compound & method & remark & ΔE$_{v}$ (film relative to the substrate) [eV] & ΔE$_{c}$ (film relative to the substrate) [eV] \\
\hline
PbS (100) [Fm$\bar{3}$m] covered by AlInAs$_{2}$ (100) [P$\bar{4}$m2] [zincblende (110)], lattice match 4 & r2SCAN+rVV10 with HSE06 band edges & - & 0.123 & 1.08 \\
MoTe$_{2}$ (0001) [P6$_{3}$/mmc] covered by SrCN$_{2}$ (01$\bar{1}$2) [R$\bar{3}$m] & r2SCAN+rVV10 with HSE06 band edges & - & -0.348 & 2.85 \\
Pnma SrSnO3(001) on R3m BaTiO3(11-20) & r2SCAN+rVV10 with HSE06 band edges & - & -0.112 & -0.205 \\
P-3m1 Nd2O2Se(0001) on P63/mmc WSe2(0001) & r2SCAN+rVV10 with HSE06 band edges & 4f levels left out & 0.00507 & 1.57 \\
Cu$_{2}$ZnSnS$_{4}$ (001) [I$\bar{4}$] covered by Zn$_{3}$P$_{2}$ (001) [P4$_{2}$/nmc] & r2SCAN+rVV10 with HSE06 band edges & - & 0.381 & 0.223 \\
Fd-3m CoCr2O4(110) on Pnma LaScO3(001) & r2SCAN+rVV10 with HSE06 band edges & - & 1.03 & -0.95 \\
CdCN$_{2}$ (01$\bar{1}$2) [R$\bar{3}$m] covered by NaLuS$_{2}$ (10$\bar{1}$4) [R$\bar{3}$m] & r2SCAN+rVV10 with HSE06 band edges & - & 0.297 & -0.0524 \\
AlGaN$_{2}$ (100) [Pmc2$_{1}$] [wurtzite (11-20)] covered by Zn$_{2}$PN$_{3}$ (100) [Cmc2$_{1}$] & r2SCAN+rVV10 with HSE06 band edges & - & -0.12 & -0.30 \\
ZnP$_{2}$ (001) [P4$_{3}$2$_{1}$2] covered by Cs$_{2}$O (0001) [R$\bar{3}$m] & r2SCAN+rVV10 with HSE06 band edges & - & 1.26 & 1.41 \\
AgGaS$_{2}$ (101) [I$\bar{4}$2d] covered by GaSb (110) [F$\bar{4}$3m] & r2SCAN+rVV10 with HSE06 band edges & - & 1.40 & -0.256 \\
BaSiF$_{6}$ (10$\bar{1}$0) [R$\bar{3}$m] covered by La$_{2}$SiO$_{5}$ (100) [P2$_{1}$/c] & r2SCAN+rVV10 with HSE06 band edges & - & 3.33 & -0.745 \\
AlSb (110) [F$\bar{4}$3m] covered by Lu$_{2}$Sn$_{2}$O$_{7}$ (110) [Fd$\bar{3}$m] & r2SCAN+rVV10 with HSE06 band edges & - & -2.89 & 0.01 \\
SrTe (100) [Fm$\bar{3}$m] covered by BaZrO$_{3}$ (100) [Pm$\bar{3}$m] & r2SCAN+rVV10 with HSE06 band edges & - & -2.85 & -0.37 \\
Fm-3m BaO(100) on P-3m1 CaCd2Sb2(0001) & r2SCAN+rVV10 with HSE06 band edges & - & -2.51 & 0.137 \\
GaAs (111)A [F$\bar{4}$3m] covered by Li$_{2}$S (111) [Fm$\bar{3}$m], lattice match 3 & r2SCAN+rVV10 with HSE06 band edges & - & -2.19 & 0.833 \\
ZnIn$_{2}$Te$_{4}$ (100) [I$\bar{4}$] covered by Ba$_{2}$ZrO$_{4}$ (001) [I4/mmm] & r2SCAN+rVV10 with HSE06 band edges & - & -1.37 & 1.79 \\